| Compound | Symmetry | Case | Method | Remark | Result |
|---|---|---|---|---|---|
| cesium uranium oxide (Cs$_2$UO$_4$) | #139 | (100)-oriented surface, 6.5 Å thick film | DFT-PBEsol | - | surface energy 0.52 J/m2 |
| manganese vanadium telluride (MnV$_2$Te$_6$) | #12 | - | r²SCAN+rVV10 | - | log moment slope with log volume 0.57; hydrostatic bulk modulus 33.3 GPa |
| PuICl | #12 | - | r²SCAN+rVV10 | - | calculated band gap 0.00 eV |
| Zr6CoBi2 | P-62m | - | DFT-r2SCAN | - | smallest cell that fits diamond(001) within 2% 203 Å²; strain at the best simple match to diamond(001) 10.0 % |
| K$_2$MoO$_6$P | #42 | - | r²SCAN+U | - | energy above hull 39 meV/atom; density 3.51 g/cm³ |
| Sr$_4$SbAsO | #107 | (103)-oriented surface | r²SCAN+rVV10 | may be polar | surface energy 0.94 J/m2 |
| intermetallic Ag$_2$Ga$_3$ | #43 | - | DFT-r2SCAN | - | field gradient Vzz (Ag) 3.12 ×10²¹ V/m²; field gradient's asymmetry (Ag) 0.79 |
| intermetallic YAgGa | #12 | - | DFT-r2SCAN | - | density of states within about 0.2 eV of the Fermi level 0.441 states/eV per atom |
| ordered Cd$_{0.5}$Zn$_{0.5}$Te$_{0.5}$Se$_{0.5}$ | #9 | T/K = 300 | r²SCAN+rVV10 | - | frequency below which heat is carried (50%) 26 cm-1; frequency below which heat is carried (90%) 78 cm-1 |
| Ac$_3$Si$_2$S$_8$I | #15 | vacancy on the actinium sublattice (V$_{Ac}$), site (0.2, 0.38, 0.68), multiplicity 8, Wyckoff letter f | r²SCAN+rVV10 with HSE06 band edges | further charges may be stable | transition level above valence band (+1/-1) 0.99 eV; transition level below conduction band (+1/-1) 3.02 eV; transition level above valence band (-2/-3) 1.67 eV; transition level below conduction band (-2/-3) 2.34 eV |
| molybdenum-titanium-tungsten-boron glass (54 at.% Mo, 10 at.% Ti, 6 at.% W and 30 at.% B) | - | - | DFT-r2SCAN | a learned potential made the glass; this method failed its lab check | total thermal conductivity (600 K) 10.5 W/(m K) |
| rhenium on α-Ga$_2$O$_3$(0001) | - | - | r²SCAN with HSE06 band edges | this method failed its lab check | electron barrier 0.72 eV; hole barrier 3.90 eV |